Computed values

crystal	symmetry	theory	remark	result
beta′-molybdenum trioxide	-	DFT-r2SCAN	no self-trapped carrier was found	electron self-trapping energy 0.00 eV
Ca3TeO6	R-3	DFT-r2SCAN	-	electron self-trapping energy 0.71 eV; depth of the self-trapped electron's level 2.20 eV; self-trapping energy of an electron on a metal or metalloid 0.71 eV
Tl2WO6	P321	r2SCAN+rVV10	no self-trapped carrier was found	electron self-trapping energy 0.00 eV